Simulation summary

Task: estimate the r2SCAN result for NiSc3Si3 [C2/m].
Answer: minimum nickel–silicon bond distance d_min 2.29 Å, Si–Si nearest-neighbor distance 2.43 Å and minimum scandium–silicon bond distance d_min 2.73 Å